Calculated properties

Calculations on Rb3Tl3AgCl8 (space group C2/m) with r2SCAN+rVV10 yield a cell volume per atom of 34.4 Å^3/atom.